Compound; Symmetry; Functional; Remark; Result
monoclinic FeCo2Pd5; Pm; LAK; another spin order may be lower; total magnetic moment 8.69 μB per formula unit
TlSn2Cl5; I4/mcm; r2SCAN+rVV10; -; total magnetic moment 0.00 μB/formula unit
rhombohedral NaTmS2; R-3m; PBEsol+SOC; other calculations of this phase find no net moment; magnetic moment 1.74 μB per formula unit
cubic Fe6In2N; Fm-3m; DFT-r2SCAN; another spin order may be lower; net magnetic moment per formula unit 15.38 μB
hexagonal tungsten disulfide; P63/mmc; HSE06+D3; -; total magnetic moment 0.00 μB/formula unit
rhombohedral Pu6ZrO12; R-3; DFT-r2SCAN; -; net moment 28.00 μB/formula unit
hexagonal LuHSe; P-6m2; r2SCAN+rVV10; -; net moment 0.00 μB per formula unit
BaNbN2; P4/nmm; DFT-r2SCAN; -; magnetic moment per formula unit 0.00 μB
trigonal PbZnTe2; P3m1; r2SCAN+rVV10; -; net magnetic moment per formula unit 0.00 μB
triclinic CoNbVO6; P1; DFT-r2SCAN; another spin order may be lower; net magnetic moment per formula unit 3.00 μB
orthorhombic CaCu3O4; Cmmm; DFT-HSE06; "doubtful; other calculations of this phase find no net moment"; magnetic moment 1.00 μB/formula unit
rhombohedral In2MnFeO6; R3; revPBE; not the ground state; magnetic moment per formula unit 7.19 μB